DFT results

Task: estimate the r2SCAN result for Cr (space group Im$\bar{3}$m, No. 229) (NM calculation).
Answer: E$_{f}$ 0.26 eV/atom

Q: What does HSE06 give for ZrTi3Pt4Pd8 (space group I4/mmm)?
A: The E$_{f}$ is -0.92 eV/atom.

Q: What does revPBE give for epsilon-TeI$_{4}$ (remark: it relaxed far from the starting structure)?
A: The E$_{f}$ is -0.14 eV/atom.
In the lab, TeI4 (phase not stated) shows a formation enthalpy of -41.1 kJ/mol (298 K).

Q: What does r²SCAN+U give for SrCa$_{7}$Mn$_{7}$CrO$_{21}$ (space group P1, No. 1)?
A: The E$_{f}$ is -2.56 eV/atom.

Q: What does r2SCAN give for Ti2PdAu2 (space group C2/m)?
A: The E$_{f}$ is -0.53 eV/atom.

Q: What does r²SCAN+rVV10 give for NaBaSbSe$_{3}$ (space group P2$_{1}$/c, No. 14)?
A: The E$_{f}$ is -1.30 eV/atom.

Q: What does HSE06 give for OsCoSn4 (space group I422) (remark: doubtful: it includes the strain energy of another functional's geometry)?
A: The E$_{f}$ is 0.09 eV/atom.

Task: estimate the r²SCAN+rVV10 result for La$_{12}$Co$_{5}$Pt (space group C2/m, No. 12).
Answer: E$_{f}$ -0.06 eV/atom

Q: What does PBEsol give for Y$_{3}$InIr$_{4}$O$_{14}$ (space group R$\bar{3}$m, No. 166)?
A: The E$_{f}$ is -1.92 eV/atom.

Q: What does RPA@r²SCAN give for TaMoN$_{2}$ (space group Pmm2, No. 25)?
A: The E$_{f}$ is -0.79 eV/atom.

Task: estimate the AM05 result for La2W (space group I4/mmm) (remark: doubtful: it includes the strain energy of another functional's geometry).
Answer: E$_{f}$ 0.60 eV/atom

Task: estimate the r²SCAN+U+rVV10 result for K6Co3Br14 (space group P3).
Answer: E$_{f}$ -1.25 eV/atom

Task: estimate the r2SCAN result for ScTiNi (space group Pnma, No. 62).
Answer: E$_{f}$ -0.37 eV/atom

Q: What does AM05 give for NiGaPb$_{2}$O$_{6}$ (space group R3, No. 146) (remark: doubtful: it includes the strain energy of another functional's geometry)?
A: The E$_{f}$ is -1.01 eV/atom.

Task: estimate the r2SCAN result for SrNbO$_{2}$ (space group I4/mmm, No. 139).
Answer: E$_{f}$ -2.61 eV/atom

Q: What does r²SCAN-L give for Pb4Ga4GeS12 (space group P-421c)?
A: The E$_{f}$ is -0.72 eV/atom.